Task: estimate the r2SCAN meta-GGA result for Sc2Re (space group No. 6).
Answer: density 7.25 g/cm³, energy relative to competing phases 42 meV per atom, energy of cohesion 5.35 eV atom⁻¹ and DOS(EF) 0.71 per eV per atom

Task: estimate the r2SCAN meta-GGA result for Cs2ZnPdF6 (space group No. 225).
Answer: T_MFA 38 K, Curie–Weiss θ -113 K, total magnon bandwidth W_mag 20 meV and maximum spin wave speed c_max 13 km/s

Task: estimate the r2SCAN+rVV10 result for Ta4SiTe4 (space group No. 55).
Answer: bare plasma frequency ωpl 0.73 eV, Fermi-surface rms average of vF 2.76 ×10⁵ m/s, electrical resistivity times electron MFP 287 ×10⁻¹⁶ Ω m², minimum plasma frequency 0.27 eV, largest principal value of ωp 1.18 eV and best-axis ρλ 118 ×10⁻¹⁶ Ω m²

Task: estimate the HSE06 hybrid DFT result for the O vacancy in aragonite (calcium carbonate) (on the 8d position, fractional coordinates 0.09, 0.03, 0.82).
Answer: (-/2-) double acceptor level above the valence band 5.49 eV and (-/2-) double acceptor level below the conduction band 0.72 eV